Calculated properties

Formula & Symmetry & System & Functional & Cleavage energy E$_{cl}$ [J/m²] \\
\hline
CdI$_{2}$ & P-3m1, no. 164 & 2D form, 1 layer & r2SCAN+D3(BJ) & 0.2 \\
Zr$_{3}$VS$_{8}$ & R-3m, no. 166 & 2D form, 2 layers & rVV10 & 0.4 \\
ScTaS$_{4}$ & P2/m, no. 10 & 2D form, 1 layer & vdW-DF & 0.3 \\
Pd$_{2}$S$_{3}$ & Pmmn, no. 59 & 2D form, 2 layers & vdW-DF-cx & 0.3 \\
InGaSe$_{2}$ & Pmma, no. 51 & 2D form, 2 layers & PET-MAD-S 1.6+D3(BJ) (machine-learned potential) & 0.3 \\
Te2Se & P63mc & sheet, 2 layers & r2SCAN+D4 & 0.3 \\
HfSeH$_{2}$ & R-3m, no. 166 & 2D form, 3 layers & HSE06+D3 & 0.3 \\
1T-PtSe2 & P-3m1 & sheet, 4 layers & LDA & 0.4 \\